crystal & symmetry & system & theory & remark & result \\
\hline
Li(100) grown on LuMg(100) & - & - & r2SCAN+rVV10 & - & work of separation 1.33 J/m²; closest atomic contact across the interface 3.02 angstrom; contact potential difference Φ(Li) − Φ(LuMg) -0.197 eV \\
PdMgO$_3$ & R3c, #161 & at 600 K & r2SCAN & - & 50% quantile of the κ$_L$-weighted phonon frequency distribution for a 100 nm grain size 127 cm-1; 90% quantile of the κ$_L$-weighted phonon frequency distribution for a 100 nm grain size 280 cm-1 \\
AlBa$_2$GeP & P2$_1$/m, #11 & - & r2SCAN+rVV10 & - & 11 component of the elastic stiffness tensor in Voigt notation 44.6 GPa; 12 component of the elastic stiffness tensor in Voigt notation 15.0 GPa; 13 component of the elastic stiffness tensor in Voigt notation 23.9 GPa; 22 component of the elastic stiffness tensor in Voigt notation 86.7 GPa; 23 component of the elastic stiffness tensor in Voigt notation 17.9 GPa; 33 component of the elastic stiffness tensor in Voigt notation 53.9 GPa \\
SnZnMgO$_4$ & Cm, #8 & - & PBEsol & - & photon energy at which the absorption coefficient reaches 10 μm⁻¹ 3.567 eV; reflectivity R(λ = 589 nm) 12.84 %; n(589 nm) 2.115; optical extinction coefficient at a wavelength of 589 nm 0.064; optical extinction coefficient at a wavelength of 193 nm 0.626 \\
HfS$_3$ & Cmcm, #63 & $\mathrm{N_{S}}$ defect, site 8g at 0.2 0.91 0.25 & r2SCAN+rVV10 with HSE06 band edges & - & ZPL energy for hole capture by the -1 charge state 1.02 eV; d$_{FC}$ (hole capture, initial charge state -1) 0.50 eV; average phonon energy for hole capture in charge state -1 34 meV; lower limit on the Huang–Rhys factor for hole capture by a center of charge -1 14.6; classical nonradiative hole-trapping barrier (defect charge -1 before capture) 0.14 eV; PL band maximum ħω_max for radiative capture of a VBM hole in charge state -1 0.52 eV \\
orthorhombic RbH$_2$AsO$_4$ & - & - & r2SCAN & - & E$_{form}$ -1.47 eV atom⁻¹ \\
WBaO$_3$ & Pm$\bar{3}$m, #221 & - & PBEsol & - & lowest ω$_{opt}$(Γ) (< 0 if imaginary) 122.8 cm-1 \\
Ga$_7$Ag$_2$ & P$\bar{3}$1m, #162 & - & r2SCAN & - & C$_{abs}$/V of a small sphere in water (400–700 nm) 5.0 μm²/μm³; C$_{abs}$/V of a small sphere in water (700–1350 nm) 1.3 μm²/μm³ \\
Sc$_2$TeO$_6$ & P4$_2$/mnm, #136 & $\mathrm{V_{O}}$ defect, site 4f at 0.29 0.29 0 & r2SCAN with HSE06 band edges & further charges may be stable & unpaired electron count at charge +2 0.00; unpaired electron count at charge +1 1; unpaired electron count at charge 0 0.00 \\
Dion–Jacobson Nb$_2$BiCsO$_7$ & - & - & r2SCAN & - & maximum squared thickness-shear coupling factor 20.4 %; maximum e$_{31}$,f of a clamped film 1.15 C/m2; highest figure of merit for piezoelectric energy harvesting 3.9 GPa \\
Yb$_2$KF$_7$ & Cmmm, #65 & - & r2SCAN & - & band-gap shift per unit pressure 2.2 meV/GPa; calculated band gap volume deformation potential -0.14 eV; calculated change in the smallest direct energy gap per unit volumetric strain -0.13 eV; relative change in magnetic moment per unit volumetric strain, (dM/M)/(dV/V) 0.00; bulk modulus of elasticity 62.3 GPa \\
hexagonal SnFe$_3$ & - & +2.4% biaxial strain in the (0001) plane, other dimensions held & MACE-MPA-0 (machine-learned potential) & - & lowest ω$_{opt}$(Γ) (< 0 if imaginary) 69.02 cm-1 \\
LaNbO$_4$(110)/YOF(0001) heterointerface & - & - & r2SCAN+rVV10 with HSE06 band edges & - & valence band offset E$_v$(LaNbO$_4$) − E$_v$(YOF) 0.989 eV; conduction band offset E$_c$(LaNbO$_4$) − E$_c$(YOF) -0.409 eV \\
laffittite (HgAgAsS$_3$) & - & - & r2SCAN & - & 44 component of the elastic stiffness tensor in Voigt notation 15.6 GPa; 55 component of the elastic stiffness tensor in Voigt notation 13.6 GPa; 66 component of the elastic stiffness tensor in Voigt notation 19.4 GPa; 15 component of the elastic stiffness tensor in Voigt notation 5.0 GPa; 25 component of the elastic stiffness tensor in Voigt notation -6.7 GPa; 35 component of the elastic stiffness tensor in Voigt notation -6.6 GPa \\
AlYF$_6$ & Fm$\bar{3}$m, #225 & $\mathrm{V_{F}}$ defect & r2SCAN with HSE06 band edges & - & ZPL energy for hole capture by the 0 charge state 7.08 eV; d$_{FC}$ (hole capture, initial charge state 0) 2.08 eV; average phonon energy for hole capture in charge state 0 56 meV; lower limit on the Huang–Rhys factor for hole capture by a center of charge 0 37.2; classical nonradiative hole-trapping barrier (defect charge 0 before capture) 3.00 eV; PL band maximum ħω_max for radiative capture of a VBM hole in charge state 0 5.00 eV \\
Zr$_4$C$_3$O & Cmmm, #65 & - & r2SCAN & - & distance between the nearest zirconium and carbon atoms 2.29 angstrom; distance between the nearest zirconium and oxygen atoms 2.36 angstrom \\